Computed values

| Crystal | Space group | Method | Remark | Result |
|---|---|---|---|---|
| Y3Sn5Bi2 | Cmmm | r2SCAN+rVV10 | metallic, and in good metals electrons carry most of the heat | B/G 2.27; longitudinal wave speed cL 3.56 km/s; transverse sound velocity 1.88 km/s; mean sound speed 2.10 km/s; Debye characteristic temperature 209 K; amorphous limit of the lattice thermal conductivity 0.45 W/(m K) |
| KSr2RuO5 | Immm | HSE | - | theoretical direct band gap 2.83 eV |
| orthorhombic Ca2WTeO8 | No. 30 | DD-RSH-CAM with spin-orbit coupling | - | theoretical DD-RSH-CAM minimum direct gap minus fundamental gap 0.00 eV |
| orthorhombic Ca2PO3N | No. 62 | GW (G0W0@r2SCAN) | - | theoretical bandgap energy 6.57 eV |
| hexagonal BaPdO3 | No. 186 | r2SCAN+SOC | - | σ/τ (undoped, 900 K) 0.00013 ×10¹⁸ per Ω m s |
| orthorhombic Mo2Ir5Pd | No. 38 | r²SCAN | - | EFG Vzz (Pd) 1.16 ×10²¹ V/m²; Pd quadrupolar coupling magnitude 18.5 MHz; highest ν_NQR(Pd) 5.53 MHz |
| tetragonal PrGdCu2O2S2 | No. 99 | r²SCAN | - | electron DOS mass mde 0.41 m₀; conduction band effective density of states Nc at 300 K 6.5e+18 cm^-3; gap to the next-higher conduction band in the same spin channel 0.32 eV; effective mass of a hole (m*h) 1.3 m₀; hole density-of-states effective mass 2.8 m₀; effective density of states at the valence band edge at 300 K 1.2e+20 cm^-3 |
| C15 HfW2 | - | r²SCAN | - | unscreened plasma frequency 4.6 eV; root-mean-square Fermi velocity 0.64 ×10⁶ m/s; total density of states at EF (spin up + spin down) 0.36 per eV per atom; electron–phonon coupling constant λ 0.20; transport electron-phonon coupling constant 0.20; λtr-weighted median phonon energy 18 meV |
| tetragonal PbHg4S3Te2 | No. 139 | MS-PBEl | - | density of states N(E) averaged over approximately EF ± 0.2 eV 0.333 states/eV per atom |
| tetragonal Mg4Ir3Zn | No. 139 | r²SCAN | - | plasma energy 5.24 eV; rms band velocity at the Fermi level 8.00 ×10⁵ m/s; λ × ρ0 14.9 ×10⁻¹⁶ Ω m²; plasma frequency along the direction where it is lowest 5.03 eV; maximum Drude plasma frequency 5.65 eV; product of resistivity and electron mean free path along the most favourable axis 13.9 ×10⁻¹⁶ Ω m² |
| monoclinic Na3La2SmS6 | No. 12 | r2SCAN+rVV10 | - | number of 5d electrons per lanthanum atom in filled states 1.8; number of 4f electrons per lanthanum atom in filled states 0.2; occupied La 4f band centre relative to the VBM -0.74 eV; number of 5d electrons per samarium atom in filled states 1.8; number of 3p electrons per sulfur atom in filled states 4.9; occupied S 3p band centre relative to the VBM -1.20 eV |
| Cu2Ge(PO4)2(OH)2·4H2O | P21/c | r²SCAN | - | H–O nearest-neighbor distance 0.97 Å; P–O nearest-neighbor distance 1.53 Å; Ge–O nearest-neighbor distance 1.86 Å; Cu–O nearest-neighbor distance 1.95 Å |